First-principles data

Crystal, Space group, Functional, Magnitude of the spin contribution to the platinum magnetic moment in the presence of SOC [μB], Total spin moment (SOC included) [μB per formula unit]
orthorhombic Ni-Pt-Sn compound Ni5Pt6Sn, Immm, r2SCAN, 0.27, 5.73